Calculated properties

Sn2GeSi9 (P31m), neutral Cu interstitial, 36-atom cell | DFT (r2SCAN) | largest shift of a host atom: 0.041 Å
CaFeP2O7 (#2), neutral interstitial O (O_{i}), 44-atom supercell | DFT (PBEsol) | largest shift of a host atom: 0.734 Å
Ba2SrO3 (#164), neutral Cu interstitial (Cu_{i}), 24-atom supercell | DFT (PBE) | largest shift of a host atom: 0.637 Å
Cr2CGe MAX phase (#194), neutral H interstitial (H_{i}), 32-atom supercell | DFT (PBEsol) | largest shift of a host atom: 0.124 Å